formula & space group & system & experiment & theory & remark & result \\
\hline
wurtzite lithium chloride & - & - & LiCl (Fm-3m): cohesive energy = 689.66 kJ/mol, or 3.5739 eV per atom (298 K); LiCl (cubic, Fm-3m): density = 2.07 g/cm³ (298 K) & r²SCAN+rVV10 & - & density 1.75 g/cm³; energy above competing phases 19 meV/atom; cohesive energy 3.57 eV/atom \\
CuPdF5 & Immm & - & - & r²SCAN & - & density 4.82 g/cm³ \\
Au2HgSiS2Se2 & Fmm2 & - & - & r²SCAN & - & density 7.366 g/cm³; mean distance to the nearest neighbour 2.309 Å; lattice constant a 8.025 Å; lattice constant b 8.417 Å; lattice constant c 11.28 Å; mean distance from the Au site to its 4 nearest neighbours 2.571 Å \\
CaPt12Zn3 & Im-3m, No. 229 & - & - & r²SCAN & - & density 17.51 g/cm³; energy above competing phases 54 meV/atom; cohesive energy 5.09 eV/atom; states at Fermi level 0.72 per eV per atom \\
Mg2TeSe & R3m, No. 160 & - & - & r²SCAN+rVV10 & - & density 3.58 g/cm³; energy above competing phases 38 meV/atom; cohesive energy 3.42 eV/atom \\
Ag5Sn2 & P-1, No. 2 & - & - & r²SCAN & - & density 9.486 g/cm³; mean distance to the nearest neighbour 2.902 Å; lattice constant a 5.126 Å; lattice constant b 5.159 Å; lattice constant c 5.426 Å; mean distance from the Sn site to its 12 nearest neighbours 3.038 Å \\
AlSi6 & Pmm2, No. 25 & NSP calculation & - & r²SCAN & - & density 2.34 g/cm³; cohesive energy 4.48 eV/atom; states at Fermi level 0.083 per eV per atom \\
Sr2CdPbS4 & P2/m, No. 10 & - & - & r²SCAN & - & density 5.059 g/cm³; mean distance to the nearest neighbour 2.901 Å; lattice constant a 7.157 Å; lattice constant b 4.178 Å; lattice constant c 7.271 Å; β of the conventional cell 109.8 ° \\
BaCuSn3 & I4mm, No. 107 & - & - & r²SCAN & - & density 6.872 g/cm³; mean distance to the nearest neighbour 2.863 Å; mean distance from Cu to its 5 nearest neighbours 2.691 Å \\
Cd31PoSe24S8 & Cm & - & - & HSEsol & - & density 5.54 g/cm³; energy above competing phases 24 meV/atom \\
Ba8Au5F & I-4, No. 82 & - & - & r²SCAN & - & density 5.93 g/cm³ \\
SmRu2B2 & Fddd, No. 70 & - & - & r²SCAN & - & density 8.53 g/cm³; energy above competing phases -74 meV/atom; states at Fermi level 0.34 per eV per atom \\
KMgPO4·6H2O & Pmn2_1, No. 31 & - & - & r²SCAN+rVV10 & - & density 1.94 g/cm³; energy above competing phases -5 meV/atom; cohesive energy 4.07 eV/atom \\
a-HZO (Hf:Zr = 93:7) & - & - & - & r²SCAN+rVV10 & a learned potential made the glass & density 9.26 g/cm³ \\
RuPt2AgCu4 & R-3m, No. 166 & - & - & r²SCAN & - & density 13.12 g/cm³; mean distance to the nearest neighbour 2.575 Å; lattice constant a 4.244 Å; lattice constant c 20.77 Å; mean distance from the Pt site to its 14 nearest neighbours 2.771 Å \\
La4TaN5 & I4/m, No. 87 & - & - & r²SCAN & - & density 8.19 g/cm³; energy above competing phases 117 meV/atom; cohesive energy 6.17 eV/atom; states at Fermi level 0.29 per eV per atom \\
amorphous In66Sn34 oxide & - & - & - & r²SCAN+rVV10 & a learned potential made the glass & density 6.73 g/cm³ \\
AgMgGaTe3 & Cc, No. 9 & - & - & r²SCAN+rVV10 & - & density 5.17 g/cm³; energy above competing phases 23 meV/atom; cohesive energy 3.09 eV/atom \\
a-ITZO (In:Sn:Zn = 38:35:27) & - & - & - & r²SCAN+rVV10 & a learned potential made the glass & density 6.527 g/cm³; Young's modulus 111.277 GPa; mean coordination of the cations 5.357; mean bond length 2.085 Å; formation energy -1.724 eV/atom \\
Fe4Co5 & I4/mmm & - & - & r²SCAN+rVV10 & - & density 8.53 g/cm³; energy above competing phases 52 meV/atom; cohesive energy 5.10 eV/atom; states at Fermi level 0.61 per eV per atom \\
CoNi2Sb3 & R-3c, No. 167 & - & - & DFT-LDA & - & density 9.28 g/cm³; energy above competing phases -2 meV/atom; states at Fermi level 0.62 per eV per atom \\
CoPd2Te4 & C2/m, No. 12 & - & - & r²SCAN & - & density 8.27 g/cm³ \\
Sr2CaSbO6 & P21/c & - & - & r²SCAN & - & density 5.02 g/cm³; energy above competing phases 42 meV/atom; cohesive energy 5.04 eV/atom; states at Fermi level 0.43 per eV per atom \\
ScTaRu2 & Fm-3m, No. 225 & - & - & r²SCAN & - & density 11.22 g/cm³; energy above competing phases -58 meV/atom; cohesive energy 6.82 eV/atom; states at Fermi level 0.10 per eV per atom \\